Calculated properties

* Ni$_4$Ti$_2$ZrAs$_4$ [Pm, No. 6]: HSE06 calculated E$_{gap}$ 0.00 eV
* CuPbP$_2$O$_7$ [P2$_1$/c, No. 14]: r²SCAN+U minimum P–O interatomic distance 1.51 Å, minimum Cu–O interatomic distance 1.94 Å, minimum Pb–O interatomic distance 2.48 Å
* ordered Hf$_{0.5}$Ti$_{1.5}$N [C2/m, No. 12]: r2SCAN density of states at the Fermi energy including spin-orbit interaction 0.66 per eV per atom, cohesive energy including spin-orbit coupling 6.25 eV/atom
* ordered Rb$_{0.5}$Li$_{0.5}$CuCl$_2$ [I222, No. 23]: r²SCAN+rVV10 electron density-of-states effective mass 0.64 m0, effective density of states in the conduction band at 300 K 1.3e+19 cm⁻³, gap to the next-higher conduction band 1.05 eV, effective mass of a hole (m*$_h$) 1.4 m0, valence-band density-of-states effective mass 1.4 m0, effective density of states in the valence band at 300 K 4.1e+19 cm⁻³
* ordered GeS$_{0.5}$Se$_{1.25}$Te$_{0.25}$ [P3m1, No. 156]: HSE06+D3(BJ) calculated E$_{gap}$ 0.00 eV
* ScCe$_3$Tl$_3$S$_8$ [R-3m, No. 166]: r²SCAN+rVV10 net spin moment 0.00 μB/atom
* Ir$_3$FeY$_2$ [R-3m, No. 166]: r2SCAN net spin moment 0.00 μB/atom
* PaNdC$_2$ [I4$_1$/amd, No. 141], (100) facet: r2SCAN γ$_{surf}$ 0.88 J/m^2
* Au$_2$SbAsTe$_2$ [P2$_1$/c, No. 14], (110) facet: r²SCAN+rVV10 γ$_{surf}$ 0.40 J/m^2
* NiZrSc$_4$ [P4/mmm, No. 123]: r2SCAN single-crystal elastic constant C11 129 GPa, single-crystal elastic constant C12 27.0 GPa, single-crystal elastic constant C13 54.9 GPa, single-crystal elastic constant C33 85.8 GPa, single-crystal elastic constant C44 41.4 GPa, single-crystal elastic constant C66 17.0 GPa
* SnHfO$_4$ [P2$_1$2$_1$2, No. 18]: r2SCAN aa component of the lattice thermal conductivity tensor at 300 K (BTE with r2SCAN force constants) 15.26 W/(m·K), κ$_L$ along b at 300 K (r2SCAN, phonon BTE) 14.65 W/(m·K), lattice contribution to the c-axis thermal conductivity at 300 K from Boltzmann transport theory at the r2SCAN level 9.10 W/(m·K), r2SCAN BTE mean free path Λ$_{50}$ at 50% thermal conductivity accumulation at 300 K 63.5 nm, r2SCAN-BTE orientationally averaged lattice thermal conductivity at 300 K in the isotopically pure limit 13.16 W/(m·K), four-phonon contribution to the total scattering rate of heat-carrying phonons at 300 K (BTE, r2SCAN) 2.7 %
* Cr$_3$Mn$_2$LiO$_8$ [R3m, No. 160]: r²SCAN+U EFG tensor eigenvalue V$_{zz}$ for Li -0.045 ×10²¹ V/m², Li-site field-gradient asymmetry parameter 0.00, Li quadrupolar coupling magnitude 0.043 MHz, highest zero-field quadrupole resonance frequency of the Li nuclei 0.022 MHz, EFG tensor eigenvalue V$_{zz}$ for Cr -3.16 ×10²¹ V/m², Cr-site field-gradient asymmetry parameter 0.57